Mo2W2Ta2As5P (Cm) by SevenNet-l3i5 (machine-learned potential) -> unit cell volume 401.6 Å³, number of formula units Z 2
Ca2Ir4ZnSn3 intermetallic (P-4m2) by r2SCAN -> volume of the conventional unit cell 205.6 Å³, number of formula units Z 1